Calculated properties

r2SCAN+rVV10 predicts that the M′-fergusonite-structured YTaO4(−111)/Pt(111) interface has an interfacial distance of 2.05 angstrom.
r2SCAN+rVV10 gives the MnP-structured PtSi(011)/Ni(111) interface an interfacial distance of 1.62 angstrom.
r2SCAN+rVV10 predicts that the scheelite-structured CaWO4(001)/Cu(001) interface has an interfacial distance of 2.10 angstrom.
r2SCAN+rVV10 predicts that the zircon-structured YPO4(100)/Ni(111) interface has an interfacial distance of 1.89 angstrom.
r2SCAN+rVV10 predicts that the zircon-structured YVO4(100)/Fe(110) interface has an interfacial distance of 1.36 angstrom.
r2SCAN+rVV10 predicts that Cu(111) on TeO2(101) (paratellurite structure) has an interfacial distance of 2.02 angstrom.
r2SCAN+rVV10 gives the rock salt-structured KCl(110)/Al(111) interface an interfacial distance of 2.93 angstrom.
r2SCAN+rVV10 predicts that the ZrO2(001) (tetragonal zirconia type)/W(110) interface has an interfacial distance of 1.57 angstrom.